First-principles data

According to r2SCAN+rVV10, scheelite-type KO<sub>4</sub>Re has a density of 4.91 g/cm³, an energy above competing phases of -206 meV/atom and a cohesive energy of 5.45 eV/atom. As measured, it has a density of 4.68 g/cm³ (tetragonal). According to PBE0, Sn<sub>Ga</sub>-V<sub>In</sub> in GaInO<sub>4</sub>Zn [P2/m] (alloy with ordered site occupancy) (remark: the host may rearrange around Sn_Ga–v_In(+1); Sn_Ga–v_In(-1) can rearrange into a lower defect; Sn_Ga–v_In can rearrange into a lower defect) has a transition level above valence band (+1/-1) of 1.52 eV. According to r2SCAN with HSE06 band edges, the N<sub>O</sub> defect in Ag<sub>2</sub>CdO<sub>4</sub> [I4<sub>1</sub>/a] (Δμ from equilibrium with the host's decomposition products) has a formation energy with Fermi level at valence band top (charge 0) of 4.49 eV and a formation energy with Fermi level at valence band top (charge -1) of 6.53 eV. At the BLYP level, Sr2Au2InGa5 [C2] shows a formation energy of -0.54 eV per atom. At the PET-MAD-S 1.6+D3(BJ) (machine-learned potential) level, BeTe<sub>3</sub>Zn<sub>2</sub> [P3m1] (at 2 GPa) shows a lowest optical phonon at the zone centre (negative if imaginary) of 42.23 cm⁻¹. According to PET-OMat-S (machine-learned potential), Ag<sub>3</sub>Ni [P4/nmm] has a lowest optical phonon at the zone centre (negative if imaginary) of 43.51 cm⁻¹. According to r2SCAN+rVV10, AgAu<sub>2</sub>GeSe<sub>4</sub> [I222] has a unscreened plasma energy of free electrons of 1.65 eV, a least unscreened plasma energy over polarisations of 1.58 eV, a lowest plasmon of 13.94 eV, a sunlight absorbed by an opaque piece of 70 %, a daylight through a 10 nm film of 55 % and a width of hyperbolic range of 0.00 eV. According to r2SCAN+rVV10, a monoclinic BiVO4(010)/cubic Rb2PtCl6(100) junction has a work of separation of 0.25 J/m², a shortest distance across of 2.85 Å and an interface dipole of 0.72 eV. At the HSE06 level, Br<sub>6</sub>LiNaOs [P-31c] shows a calculated band gap of 1.33 eV. At the RPA+ on r2SCAN's orbitals level, Ga<sub>i</sub> migration in AlN (3+ charge state) (remark: this method missed its lab check) shows a migration barrier (within the (0 0 1) plane) of 1.55 eV. According to r2SCAN, AsHfNi<sub>5</sub> [P4/mmm] has a resistivity times mean free path along worst axis of 27.8 ×10⁻¹⁶ Ω m². According to HSE06 + spin-orbit coupling, electrons in ScGeF7 [P21/m] has a highest power factor over relaxation time (300 K) of 7.6 ×10¹⁰ W/(m K² s), a highest power factor over relaxation time (600 K) of 14 ×10¹⁰ W/(m K² s) and a highest power factor over relaxation time (900 K) of 19 ×10¹⁰ W/(m K² s). According to r2SCAN, CuGa<sub>3</sub>Sn<sub>2</sub>Y<sub>3</sub> [P-62m] has a bulk modulus of 73 GPa. According to r2SCAN+U and HSE06, FeLaO<sub>6</sub>SnSr [Pc] (remark: signs depend on the cell's orientation) has a piezoelectric strain coefficient (d11) of -1.8 pC/N, a piezoelectric strain coefficient (d12) of -0.3 pC/N, a piezoelectric strain coefficient (d13) of 1.3 pC/N, a piezoelectric strain coefficient (d15) of -1.2 pC/N, a piezoelectric strain coefficient (d24) of 1.1 pC/N and a piezoelectric strain coefficient (d26) of -1.0 pC/N. At the r2SCAN+U+rVV10 level, Br<sub>3</sub>CsNi [P6<sub>3</sub>/mmc] shows a vibrational free energy (50 K) of 18 meV/atom, a vibrational free energy (100 K) of 10 meV/atom, a vibrational free energy (200 K) of -20 meV/atom, a vibrational free energy (298 K) of -62 meV/atom, a vibrational free energy (600 K) of -234 meV/atom and a vibrational free energy (1000 K) of -522 meV/atom. At the r2SCAN+rVV10 level, KYGeS4 [P21, #4] (T/K = 300) shows a cubic forces at classical thermal displacements percent of harmonic of 18, a four phonon percent of heat carrying phonons scattering of 12 and a tunnelling percent of conductivity of 13. At the r2SCAN level, NiS<sub>8</sub>V<sub>4</sub> [P6<sub>3</sub>/mmc] shows a largest spin moment within a sphere of 1.23 μB and a best other order less best altermagnet of -13 meV per magnetic atom. At the r2SCAN+U level, FeO<sub>5</sub>Ti<sub>2</sub> [C2/c] shows an electron mass (at 2° from c) of 1.9 m_e, an electron mass (at 2° from the normal to the bc plane) of 4.4 m_e and an electron mass (along b) of 17 m_e. At the r2SCAN+DMFT at 600 K with a fixed double counting level, C<sub>4</sub>CrSc<sub>3</sub> [P6<sub>3</sub>/mmc] (double counting: fixed, bands: r2scan, kelvin: 600) shows a magnetic ions' share of the states at the poorer edge of the gap by DMFT, taken as 0 if there is no gap or a wide band sets it of 0.00 %. According to r2SCAN, Sr3HfTi2O9 [P-3m1] has an electronic permittivity of 5.01, an ionic permittivity of 248, a refractive index of 2.24, a birefringence of 0.006, a reflectance below the gap of 0.146 and an electronic polarisability of 25.8 Å³ per formula unit. At the r2SCAN level, Cr<sub>4</sub>CuInSe<sub>8</sub> [F-43m] shows a nearest neighbours (Cu–Se) of 2.46 Å, a nearest neighbours (Cr–Se) of 2.52 Å and a nearest neighbours (In–Se) of 2.56 Å. According to r2SCAN, BaMg<sub>4</sub>Zn<sub>2</sub> [Cmmm] has an interband ε2 (0.5 eV) of 71, an interband ε2 (0.75 eV) of 44, an interband ε2 (1 eV) of 39, an interband ε2 (1.25 eV) of 24, an interband ε2 (1.5 eV) of 21 and an interband ε2 (2 eV) of 11. According to r2SCAN, Ca<sub>5</sub>Si<sub>3</sub> deposited on Si(111), with Zn segregation has an interface energy of 0.36 J/m². At the r2SCAN level, the (01-12) surface plane of GaO<sub>6</sub>RhSr<sub>3</sub> [R-3c] (terminated by half a plane of SrGa over O, from the bulk band edges) shows a surface ionization energy of 3.60 eV.